According to r2SCAN meta-GGA, CaNi₃As₂ (#12) has a mean Bader basin volume (Ca) of 12.4 Å³, a mean Bader basin volume (Ni) of 12.9 Å³ and a mean Bader basin volume (As) of 19.0 Å³. At the r²SCAN+rVV10 level, Sb17S27 (P1) shows an electrons per atom (filled shells, Sb 5s) of 1.8, a band centre from the Fermi level (filled shells, Sb 5s) of -8.56 eV, an electrons per atom (filled shells, Sb 5p) of 2.4, an electrons per atom (filled shells, S 3p) of 4.6 and a band centre from the Fermi level (filled shells, S 3p) of -2.89 eV. According to r2SCAN meta-GGA, Y₂AgC (#166) has a shear modulus of 37.4 GPa, a Young's modulus of 96.1 GPa, a Poisson ratio of 0.28, a density of 5.84 g/cm³, a hydrostatic bulk modulus of 73.5 GPa and a universal anisotropy index of 0.64. At the r2SCAN meta-GGA level, LaInAl (#71) (remark: metallic, and in good metals electrons carry most of the heat) shows a bulk over shear modulus of 1.38, a longitudinal sound speed of 4.58 km/s, a transverse sound speed of 2.79 km/s, a mean sound speed of 3.08 km/s, a Debye temperature of 303 K and a minimum lattice thermal conductivity of 0.62 W/(m K).